DFT results

| Crystal | Space group | Case | Method | Result |
|---|---|---|---|---|
| hexagonal WC | - | biaxially strained by +3% in the (0001) plane | SevenNet-0 (machine-learned potential) | energy difference ΔE with respect to the unstrained lattice 32.72 meV/atom; average in-plane normal stress (+ tensile, − compressive) 15.34 GPa |
| ZnSe | - | biaxially strained by +2% in the (110) plane | Stillinger-Weber (force field) | energy difference ΔE with respect to the unstrained lattice 6.039 meV/atom; average in-plane normal stress (+ tensile, − compressive) 2.137 GPa |
| Al₂GaPAs₂ | P3m1 | biaxially strained by -1% in the (0001) plane | GFN1-xTB (tight binding) | energy difference ΔE with respect to the unstrained lattice 1.914 meV/atom; average in-plane normal stress (+ tensile, − compressive) -1.425 GPa |
| galena (PbS) | - | biaxially strained by +3% in the (001) plane | r²SCAN | energy difference ΔE with respect to the unstrained lattice 19.89 meV/atom; average in-plane normal stress (+ tensile, − compressive) 3.727 GPa |
| hexagonal LiI | - | [112̄0], [0001] shear strain component = +1.5% | PBEsol | energy difference ΔE with respect to the unstrained lattice 0.095 meV/atom; shear stress σs 0.063 GPa |
| GaBAs2 | P-4m2 | -1.2% uniaxial strain along [110] | PBE | energy difference ΔE with respect to the unstrained lattice 0.974 meV/atom; uniaxial stress σ (positive in tension) -1.387 GPa |
| zinc-blende CdS | F4̄3m | biaxially strained by +2% in the (111) plane | Stillinger-Weber (force field) | energy difference ΔE with respect to the unstrained lattice 8.295 meV/atom; average in-plane normal stress (+ tensile, − compressive) 2.601 GPa |
| ZnO | F4̄3m | biaxially strained by -1% in the (111) plane | PET-MAD-S 1.6 (machine-learned potential) | energy difference ΔE with respect to the unstrained lattice 1.987 meV/atom; average in-plane normal stress (+ tensile, − compressive) -2.603 GPa |